DFT results

Within DFT-r2SCAN, LaRuZn4 (space group Cmmm) is found to have a CIELAB lightness L* of 76, an a* coordinate in CIELAB color space of -2, a yellowness (b*) of -2 and a chroma C* of 3.

MnS4ScZn (space group Imma) was studied in DFT-r2SCAN, where its rms atomic displacement of zinc per Cartesian direction at 298 K equals 0.104 Å, its rms atomic displacement of manganese per Cartesian direction at 298 K equals 0.095 Å, its rms atomic displacement of scandium per Cartesian direction at 298 K equals 0.100 Å and its rms atomic displacement of sulfur per Cartesian direction at 298 K equals 0.098 Å.